[DFT-r2SCAN] CoRuP [F-43m, No. 216]: perceptual lightness L* = 79, a* = -1, CIELAB b* = 11, chroma in the CIE L*a*b* colour space = 11
[r2SCAN+rVV10] Sc5SiTe5 [C2/m, No. 12]: 11 component of the elastic stiffness tensor in Voigt notation = 117 GPa, 12 component of the elastic stiffness tensor in Voigt notation = 21.6 GPa, 13 component of the elastic stiffness tensor in Voigt notation = 34.9 GPa, 22 component of the elastic stiffness tensor in Voigt notation = 152 GPa, 23 component of the elastic stiffness tensor in Voigt notation = 21.8 GPa, 33 component of the elastic stiffness tensor in Voigt notation = 117 GPa